Simulation summary

Nb2Pt (space group C2/m) | HSE06 | unit cell volume (Z = 2): 100.2 Å³
orthorhombic strontium plumbate (space group Pnma) | revPBE | unit-cell volume: 314.4 Å³ | number of formula units Z: 4 | volume per atom: 15.72 Å³
TiGeSi (space group F222) | PET-OMat-S (machine-learned potential) | unit cell volume: 363.9 Å³ | number of formula units Z: 8 | volume per atom: 15.16 Å³
CsPaUO6 (space group Imma) | r²SCAN | volume of the unit cell (Z = 4): 718.2 Å³
CuZr7O16 (space group P1) | r²SCAN | unit-cell volume: 272.2 Å³ | number of formula units Z: 1
Cs2RbMnO4 (space group Imm2) | r2SCAN+U | cell volume: 363.8 Å³ | number of formula units Z: 2
BaSr2Co3O6 (space group C2) | r2SCAN+rVV10 | volume of the conventional unit cell: 370.1 Å³ | number of atoms in the cell: 24
MgHfCo4 (space group F-43m) | PBE | cell volume V: 319.0 Å³ | number of formula units Z: 4
TaNb3S8 (space group R3m) | PBE+D3(BJ) | unit cell volume (hexagonal axes): 668.2 Å³ | number of atoms in the cell: 36
Y2CoZn (space group Fm-3m) | PBE | volume of the unit cell: 333.4 Å³ | number of atoms in the cell: 16 | volume per atom: 20.84 Å³
CdMgAuSn (space group F-43m) | PBEsol | unit cell volume: 329.4 Å³ | number of formula units Z: 4 | volume per atom: 20.59 Å³
Ca2Ir2In (space group Immm) | r²SCAN | volume of the conventional unit cell: 219.9 Å³ | number of formula units Z: 2
NbI2Cl (space group P-1) | r2SCAN+D4 | unit cell volume: 491.2 Å³ | number of atoms in the cell: 16
La5CuAg4 (space group P4/mmm) | r²SCAN | unit cell volume: 270.4 Å³ | number of atoms in the cell: 10
Pd2AuSn (space group Fm-3m) | LAK | volume of the conventional unit cell (Z = 4): 289.9 Å³
Ta9TlGaTe4 (space group P4/mmm) | r²SCAN | cell volume: 340.9 Å³ | number of formula units Z: 1 | volume per atom: 22.73 Å³
Li2GeTe3 (space group Imm2) | PBEsol | unit cell volume: 354.6 Å³ | number of formula units Z: 2
Pt2IrTeSe5 (space group Pm) | r²SCAN | volume of the unit cell (Z = 2): 417.2 Å³
CdZnSeTe (space group Cc) | PBEsol | conventional cell volume (16 atoms): 445.0 Å³ | volume per atom: 27.81 Å³
BaMn2PN (space group I4mm) | r²SCAN | unit cell volume (10 atoms): 178.3 Å³
LaAuGa6 (space group P4/mmm) | HSE06 | volume of the conventional unit cell (8 atoms): 159.0 Å³
Ca4Sn2S3O5 (space group Pm) | r²SCAN | conventional cell volume: 245.1 Å³ | number of atoms in the cell: 14
In3AsSe3 (space group Cmc21) | r2SCAN+rVV10 | volume of the unit cell: 797.2 Å³ | number of atoms in the cell: 28
TiMoS2Se2 (space group P3m1) | rVV10 | cell volume: 123.0 Å³ | number of atoms in the cell: 6